monoclinic Nb2WS5Se (space group Cm, #8), sheet, 1 layer / rVV10 / energy of cleavage 0.5 J/m²
Ti2CF2 MXene, sheet, 1 layer / r2SCAN+D3(BJ) / energy of cleavage 0.5 J/m²
UNI (space group P4/nmm), sheet, 2 layers / rVV10 / energy of cleavage 0.4 J/m²
monoclinic SnPtO4 (space group C2/m, #12), sheet, 3 layers / r2SCAN+D3(BJ) / energy of cleavage 0.5 J/m²
monoclinic PdGeSe4 (space group P2/m, #10), sheet, 1 layer / rVV10 / energy of cleavage 0.4 J/m²
monoclinic AsP (space group C2/m, #12), sheet, 1 layer / r2SCAN+D3(BJ) / energy of cleavage 0.2 J/m²
NbTeSeI2 (space group C2/m), sheet, 1 layer / r2SCAN+D3(BJ) / energy of cleavage 0.3 J/m²
monoclinic V2CrS6 (space group C2/m, #12), sheet, 1 layer / r2SCAN+D3(BJ) / energy of cleavage 0.4 J/m²
Ca2CdI6 (space group C2/m), sheet, 2 layers / r2SCAN+D3(BJ)-ATM / energy of cleavage 0.2 J/m²
Ag2BrCl3 (space group Pm), sheet, 1 layer / r2SCAN+D4 / energy of cleavage 0.2 J/m²
monoclinic ordered MoSe1.6Te0.4 (space group Cm, #8), sheet, 2 layers / PET-MAD-S 1.6+D3(BJ) (machine-learned potential) / energy of cleavage 0.5 J/m²